Simulation summary

tetragonal Ni₂VGe in P4/mmm was studied in r²SCAN, where its Curie temperature equals 401 K, its magnetic ordering temperature in the mean-field approximation equals 495 K, its Weiss constant θ equals 495 K and its magnon band width equals 231 meV.
Within r²SCAN, monoclinic CuVTe₂ in P2₁/m is found to have a Curie temperature of 302 K, a magnetic ordering temperature in the mean-field approximation of 630 K, a Weiss constant θ of 630 K and a magnon band width of 279 meV.
triclinic LiTiV₂O₆ in P1 was studied in r2SCAN+U, where its Curie temperature equals 88 K, its magnetic ordering temperature in the mean-field approximation equals 136 K, its Weiss constant θ equals 108 K, its magnon band width equals 105 meV, its spin-wave stiffness equals 82 meV Å² and its exchange constant A equals 0.99 pJ/m.
Within r²SCAN, tetragonal Ti₅WPd₄ in P4/mmm is found to have a Curie temperature of 164 K, a magnetic ordering temperature in the mean-field approximation of 310 K, a Weiss constant θ of 266 K and a magnon band width of 371 meV.
Within r²SCAN, tetragonal Ti₂Mn₂RuIrSi₂ in P4̄m2 is found to have a Curie temperature of 121 K, a magnetic ordering temperature in the mean-field approximation of 141 K, a Weiss constant θ of 141 K and a magnon band width of 194 meV.
tetragonal Pd₃Pt₅ in P4/mmm was studied in r²SCAN, where its Curie temperature equals 181 K, its magnetic ordering temperature in the mean-field approximation equals 229 K, its Weiss constant θ equals 228 K and its magnon band width equals 601 meV.
Within r2SCAN+U+rVV10, triclinic RbTl₂TiI₆ in P1 is found to have a Curie temperature of 1.1 K, a magnetic ordering temperature in the mean-field approximation of 1.4 K, a Weiss constant θ of 1.4 K and a magnon band width of 1.2 meV.
AgMnF4 in I41md was studied in r2SCAN+U, where its Curie temperature equals 39 K, its magnetic ordering temperature in the mean-field approximation equals 59 K, its Weiss constant θ equals 59 K, its magnon band width equals 15 meV, its spin-wave stiffness equals 21 meV Å² and its exchange constant A equals 0.38 pJ/m.
tetragonal ScTiP in P4/nmm was studied in r²SCAN, where its Curie temperature equals 55 K, its magnetic ordering temperature in the mean-field approximation equals 73 K, its Weiss constant θ equals 66 K and its magnon band width equals 253 meV.
Within r²SCAN, tetragonal LaSc₂Fe in P4/mmm is found to have a Curie temperature of 701 K, a magnetic ordering temperature in the mean-field approximation of 1080 K, a Weiss constant θ of 1080 K and a magnon band width of 395 meV.
Within r²SCAN, rhombohedral V₃Ru₃Si₂ in R3m is found to have a Curie temperature of 396 K, a magnetic ordering temperature in the mean-field approximation of 597 K and a magnon band width of 507 meV.
Within r2SCAN+U, rhombohedral Ac₂MgVO₆ in R3̄ is found to have a Curie temperature of 20 K, a magnetic ordering temperature in the mean-field approximation of 26 K, a Weiss constant θ of 26 K, a magnon band width of 20 meV, a spin-wave stiffness of 67 meV Å² and an exchange constant A of 0.22 pJ/m.